DFT results

Q: What does r2SCAN+rVV10 give for Ba3MgGa (space group Cmcm)?
A: The ε2^inter(3 eV) is 5.3 and the ε2^inter(5 eV) is 2.0.

Task: estimate the r2SCAN+rVV10 result for Y4AuTe2S (space group P2/m).
Answer: ε2^inter(0.5 eV) 37, ε2^inter(0.75 eV) 30, ε2^inter(1 eV) 21, ε2^inter(1.25 eV) 15, ε2^inter(1.5 eV) 9.7 and ε2^inter(2 eV) 6.7

Q: What does DFT-r2SCAN give for Sc4PtGe3 (space group Pmm2)?
A: The ε2^inter(3 eV) is 12 and the ε2^inter(5 eV) is 9.8.

Task: estimate the DFT-r2SCAN result for Sr6Au5As (space group Immm).
Answer: ε2^inter(3 eV) 6.3 and ε2^inter(5 eV) 5.1

Task: estimate the DFT-r2SCAN result for Sc3Ni3Al (space group Cmcm).
Answer: ε2^inter(3 eV) 12 and ε2^inter(5 eV) 6.4

Task: estimate the DFT-r2SCAN result for YZr4Ir5 (space group P4/mmm).
Answer: ε2^inter(3 eV) 14 and ε2^inter(5 eV) 12

Q: What does DFT-r2SCAN give for Ca3AgGa3 (space group C2/m)?
A: The ε2^inter(3 eV) is 6.8 and the ε2^inter(5 eV) is 5.5.

Task: estimate the DFT-r2SCAN result for Sc4Ni2Sn5 (space group P2/m).
Answer: ε2^inter(3 eV) 17 and ε2^inter(5 eV) 8.1